1. Ti<sub>3</sub>Si (space group #139): r²SCAN minimum optical phonon frequency ω<sub>min</sub> at the Γ point (imaginary modes negative) 184.1 1/cm, ρ<sub>ph</sub>(300 K) in the ab plane 39.60 micro-ohm cm, phonon-induced electrical resistivity in the c direction at 300 K 57.86 micro-ohm cm, EPC constant λ 0.497, electron mean free path (EMFP) at 300 K 3.235 nm
2. SrCuRuO6 (space group C2): r²SCAN+U mean Ru spin magnetic moment including the spin polarization it induces 1 μB
3. NiCu (space group #129): r²SCAN reflectance at 450 nm 60 %, reflectance at 550 nm 66 %, reflectance at 633 nm 70 %, reflectance at 650 nm 70 %
4. TlNiCo3O8 (space group C2/m): r²SCAN+U second-order elastic constant C<sub>11</sub> 265 GPa, second-order elastic constant C<sub>12</sub> 72.7 GPa, second-order elastic constant C<sub>13</sub> 40.8 GPa, second-order elastic constant C<sub>22</sub> 291 GPa, second-order elastic constant C<sub>23</sub> 44.1 GPa, second-order elastic constant C<sub>33</sub> 146 GPa